- monoclinic SrN (C2/m, monoclinic): r²SCAN and HSE06 strongest infrared line 276 cm-1, strongest infrared line's intensity 464 km/mol, total infrared intensity 1230 km/mol, highest polar longitudinal frequency 450 cm-1
- orthorhombic KCu2TaSe4 (Ama2, orthorhombic): r²SCAN+rVV10 and r²SCAN strongest infrared line 290 cm-1, strongest infrared line's intensity 83.9 km/mol, total infrared intensity 485 km/mol, highest polar longitudinal frequency 297 cm-1
- CaRu2O6 (P-31m): PBEsol+U strongest infrared line 484 cm-1, strongest infrared line's intensity 9291 km/mol, total infrared intensity 12423 km/mol, highest polar longitudinal frequency 670 cm-1
- monoclinic Ba2Ag(BO3)2 (C2/m, monoclinic): r²SCAN and HSE06 strongest infrared line 1131 cm-1, strongest infrared line's intensity 4643 km/mol, total infrared intensity 9270 km/mol, highest polar longitudinal frequency 1382 cm-1
- AlTaO4 (Pnc2): r2SCAN strongest infrared line 330 cm-1, strongest infrared line's intensity 1177 km/mol, total infrared intensity 7038 km/mol, highest polar longitudinal frequency 888 cm-1
- orthorhombic ScVO4 (Cmcm, orthorhombic): r2SCAN strongest infrared line 673 cm-1, strongest infrared line's intensity 1711 km/mol, total infrared intensity 7207 km/mol, highest polar longitudinal frequency 1016 cm-1
- tetragonal ZnInAlSe4 (I-4, tetragonal): r²SCAN+rVV10 and r²SCAN strongest infrared line 367 cm-1, strongest infrared line's intensity 510 km/mol, total infrared intensity 1633 km/mol, highest polar longitudinal frequency 384 cm-1
- monoclinic Ag4HgGe2S7 (Cc, monoclinic): r2SCAN strongest infrared line 229 cm-1, strongest infrared line's intensity 381 km/mol, total infrared intensity 3603 km/mol, highest polar longitudinal frequency 422 cm-1
- orthorhombic Y3ReO7 (C2221, orthorhombic): r²SCAN and HSE06 strongest infrared line 311 cm-1, strongest infrared line's intensity 1866 km/mol, total infrared intensity 11810 km/mol, highest polar longitudinal frequency 813 cm-1
- InS (Pnnm): r2SCAN strongest infrared line 229 cm-1, strongest infrared line's intensity 289 km/mol, total infrared intensity 806 km/mol, highest polar longitudinal frequency 322 cm-1
- BiTeO4 (Cc): r2SCAN strongest infrared line 326 cm-1, strongest infrared line's intensity 594 km/mol, total infrared intensity 6349 km/mol, highest polar longitudinal frequency 749 cm-1
- monoclinic Mg2MnSc2S6 (C2/m, monoclinic): r²SCAN and HSE06 strongest infrared line 233 cm-1, strongest infrared line's intensity 1639 km/mol, total infrared intensity 7272 km/mol, highest polar longitudinal frequency 404 cm-1
- orthorhombic MnSbO4 (Cmmm, orthorhombic): r²SCAN+U and HSE06 strongest infrared line 508 cm-1, strongest infrared line's intensity 2089 km/mol, total infrared intensity 4640 km/mol, highest polar longitudinal frequency 804 cm-1
- orthorhombic KGeON (Pca21, orthorhombic): r2SCAN strongest infrared line 685 cm-1, strongest infrared line's intensity 594 km/mol, total infrared intensity 2436 km/mol, highest polar longitudinal frequency 864 cm-1
- Cs2Te2 (Pbam): r²SCAN+rVV10 and r²SCAN strongest infrared line 78 cm-1, strongest infrared line's intensity 54.8 km/mol, total infrared intensity 153 km/mol, highest polar longitudinal frequency 99 cm-1
- orthorhombic ZnCrO4 (Cmcm, orthorhombic): r2SCAN strongest infrared line 807 cm-1, strongest infrared line's intensity 1457 km/mol, total infrared intensity 3993 km/mol, highest polar longitudinal frequency 1025 cm-1
- orthorhombic SrAl2O4 (Ama2, orthorhombic): r2SCAN strongest infrared line 810 cm-1, strongest infrared line's intensity 648 km/mol, total infrared intensity 4141 km/mol, highest polar longitudinal frequency 949 cm-1
- rhombohedral Y3IrO6 (R-3, rhombohedral): r2SCAN strongest infrared line 411 cm-1, strongest infrared line's intensity 2215 km/mol, total infrared intensity 7640 km/mol, highest polar longitudinal frequency 647 cm-1
- CaC4O4 (I41/amd): r2SCAN strongest infrared line 1590 cm-1, strongest infrared line's intensity 2374 km/mol, total infrared intensity 5535 km/mol, highest polar longitudinal frequency 1655 cm-1
- c-Zr3N4 (I-43d): r2SCAN strongest infrared line 256 cm-1, strongest infrared line's intensity 5376 km/mol, total infrared intensity 14878 km/mol, highest polar longitudinal frequency 635 cm-1
- Zn3(BO3)2 (C2/c): r2SCAN strongest infrared line 1247 cm-1, strongest infrared line's intensity 2133 km/mol, total infrared intensity 7594 km/mol, highest polar longitudinal frequency 1406 cm-1
- tetragonal BaSrAg2Se2F2 (P4mm, tetragonal): r2SCAN strongest infrared line 210 cm-1, strongest infrared line's intensity 593 km/mol, total infrared intensity 1880 km/mol, highest polar longitudinal frequency 351 cm-1
- tetragonal AgCd2GaSe4 (I-42m, tetragonal): r²SCAN+rVV10 and r²SCAN strongest infrared line 185 cm-1, strongest infrared line's intensity 394 km/mol, total infrared intensity 1288 km/mol, highest polar longitudinal frequency 258 cm-1
- monoclinic C5H4MnN2O5 (P21, monoclinic): r²SCAN+rVV10 and HSE06 strongest infrared line 3245 cm-1, strongest infrared line's intensity 1801 km/mol, total infrared intensity 12178 km/mol, highest polar longitudinal frequency 3509 cm-1
- rhombohedral RbGdS2 (R-3m, rhombohedral): r²SCAN+rVV10 and HSE06 strongest infrared line 175 cm-1, strongest infrared line's intensity 1124 km/mol, total infrared intensity 1394 km/mol, highest polar longitudinal frequency 293 cm-1
- tetragonal Sr2SnO4 (P42/ncm, tetragonal): r2SCAN strongest infrared line 253 cm-1, strongest infrared line's intensity 714 km/mol, total infrared intensity 4664 km/mol, highest polar longitudinal frequency 735 cm-1
- tetragonal BaCu2V2O8 (I-42d, tetragonal): r²SCAN and HSE06 strongest infrared line 767 cm-1, strongest infrared line's intensity 3223 km/mol, total infrared intensity 10466 km/mol, highest polar longitudinal frequency 929 cm-1
- monoclinic Bi2MgPdO6 (P21/c, monoclinic): r2SCAN strongest infrared line 321 cm-1, strongest infrared line's intensity 902 km/mol, total infrared intensity 8822 km/mol, highest polar longitudinal frequency 619 cm-1
- ZnGaPS (R3m): r2SCAN strongest infrared line 375 cm-1, strongest infrared line's intensity 426 km/mol, total infrared intensity 1240 km/mol, highest polar longitudinal frequency 403 cm-1
- rhombohedral TlGdTe2 (R-3m, rhombohedral): r²SCAN+rVV10 and PBEsol strongest infrared line 107 cm-1, strongest infrared line's intensity 509 km/mol, total infrared intensity 750 km/mol, highest polar longitudinal frequency 156 cm-1
- double perovskite Ba2MnMoO6 (Fm-3m): r²SCAN+U and HSE06 strongest infrared line 557 cm-1, strongest infrared line's intensity 4205 km/mol, total infrared intensity 12108 km/mol, highest polar longitudinal frequency 712 cm-1
- triclinic BiZn2VO6 (P-1, triclinic): r2SCAN strongest infrared line 739 cm-1, strongest infrared line's intensity 1268 km/mol, total infrared intensity 7768 km/mol, highest polar longitudinal frequency 916 cm-1